Calculated properties

PBE run on PbNiSe2O6 [Cmc2_1] finished: magnetic moment = 0.00 μB/formula unit